First-principles data

## C2 Co3 Mg2 Pd3 [#115]
r²SCAN results
remark: doubtful: a missing or small moment may come from starting with too little spin, or none
unit cell volume (Z = 1): 123.1 Å³
volume per atom: 12.31 Å³

## Al3 Fe3 Mn2 [#71]
r²SCAN results
volume of the conventional unit cell: 178.5 Å³
number of atoms in the cell: 16

## zinc-blende CdO
r2SCAN+rVV10 results
volume of the conventional unit cell (8 atoms): 129.0 Å³

## Ca1 Cl1 F1 [#194]
r²SCAN results
cell volume: 108.4 Å³
number of atoms in the cell: 6